According to r2SCAN, the (111) orthorhombic intermetallic La3Ga2Sn3 surface in Cmcm (top layer GaSn, then LaSn) has an average surface stress (f_xx + f_yy)/2 (positive in tension) of 0.8 N/m.
According to r2SCAN, the (31-2) monoclinic nickel germanide surface in C2/m (top layer 2 Ge, then Ni) has an average surface stress (f_xx + f_yy)/2 (positive in tension) of 2.6 N/m.
At the r2SCAN level, the (20-1) monoclinic intermetallic Ni3Cu surface in C2/m (top layer a half-occupied layer of Cu, then Ni) shows an average surface stress (f_xx + f_yy)/2 (positive in tension) of 2.2 N/m.
At the r2SCAN level, the (10-10) hexagonal intermetallic LaCu2 surface in P6/mmm (top layer Cu, then La) shows an average surface stress (f_xx + f_yy)/2 (positive in tension) of 0.7 N/m.